NaBi2 [Fd-3m] by LDA → cell volume 778.7 Å³, number of formula units Z 8, volume per atom 32.44 Å³
Sr2BiO [P4/nmm] by r²SCAN → cell volume 228.4 Å³, number of atoms in the cell 8
CsPtTl4 [Pmma] by r²SCAN → cell volume (Z = 2) 383.5 Å³
NaSrZnBi [F-43m] by PBEsol → cell volume 457.2 Å³, number of formula units Z 4